DFT results

1. Cr₂NiRh (P4/mmm): r2SCAN total magnetic moment 0.00 μB/formula unit